Ca₃MnO₄ (C2/m) / r2SCAN+U / field gradient Vzz (Mn) -0.82 ×10²¹ V/m² / field gradient's asymmetry (Mn) 0.17 / quadrupole coupling size (Mn) 6.58 MHz / highest NQR line (Mn) 1.96 MHz
VGaO₃ (P6₃/mmc) / PBEsol+SOC / density of states within about 0.2 eV of the Fermi level 0.934 states/eV per atom / largest spin moment on one atom 1.879 μB / largest orbital moment on one atom, in size 0.081 μB